Computed values

Q: What does PBE give for MnPtNi2 in Pmmm (remark: another spin order may be lower)?
A: The magnetic moment is 4.90 μB/formula unit.

Task: estimate the r2SCAN result for BaPb2F6 in I4/mmm.
Answer: net moment per formula unit 0.00 μB

Task: estimate the r²SCAN+rVV10 result for La5ZnTe4 in I4/m.
Answer: net moment 0.00 μB per formula unit

Q: What does r²SCAN+rVV10 give for PaO(BO3) in P-1?
A: The magnetic moment is 0.00 μB per formula unit.

Task: estimate the r2SCAN result for Mo25Re3 in Amm2.
Answer: total magnetic moment per formula unit 0.00 μB

Task: estimate the r²SCAN+rVV10 result for Fe4VSe5 in C222_1.
Answer: magnetic moment per formula unit 0.00 μB

Q: What does PBE give for monoclinic Gd2O3 (remark: other calculations of this phase find no net moment)?
A: The magnetic moment is 14.0 μB per formula unit.

Q: What does r2SCAN give for Rb2InH2(BH4) in P2_1/m?
A: The total magnetic moment is 0.00 μB/formula unit.

Q: What does r2SCAN give for Mo3GaC2 in P6_3/mmc?
A: The magnetic moment per formula unit is 0.00 μB.

Q: What does PBE give for Mn3Ni6InGa2 in P-3m1 (remark: another spin order may be lower)?
A: The net moment is 12.27 μB per formula unit.

Task: estimate the r²SCAN+U result for rhombohedral LaCuO3.
Answer: total magnetic moment per formula unit 0.00 μB

Task: estimate the r2SCAN result for ZrCu3Be2 in P6/mmm.
Answer: net magnetic moment 0.00 μB per formula unit

Task: estimate the r2SCAN result for Fe12Rh in R-3.
Answer: magnetic moment 33.45 μB/formula unit

Task: estimate the HSE03 result for Co3Pd2Fe3 in P3m1 (remark: another spin order may be lower).
Answer: magnetic moment 15.58 μB/formula unit

Q: What does PBEsol give for pyrochlore Y2V2O7?
A: The magnetic moment per formula unit is 2.00 μB.

Q: What does r²SCAN+rVV10 give for PuBr3-type DyCl3 (remark: 4f moments left out)?
A: The magnetic moment is 0.00 μB/formula unit.

Task: estimate the r2SCAN result for Ca2TiSnO6 in R3.
Answer: net moment 0.00 μB per formula unit

Q: What does r²SCAN+rVV10 give for CuGaSnS4 in Imma?
A: The magnetic moment per formula unit is 0.00 μB.

Task: estimate the r²SCAN+rVV10 result for KSr7As3Te3 in R3.
Answer: net moment 0.00 μB per formula unit

Q: What does r2SCAN give for Rb3LaF7 in Cm?
A: The magnetic moment is 1.00 μB per formula unit.

Task: estimate the r2SCAN result for HfC3 in P-3.
Answer: net magnetic moment 0.00 μB per formula unit

Q: What does LAK give for Co2Al3 in R-3m (remark: another spin order may be lower)?
A: The total spin moment is 2.58 μB/formula unit.

Task: estimate the r²SCAN+U result for RbMnF4 in C2/m.
Answer: total magnetic moment per formula unit 4.00 μB

Q: What does r2SCAN give for KBaVP2 in C2/m?
A: The total spin moment is 0.00 μB per formula unit.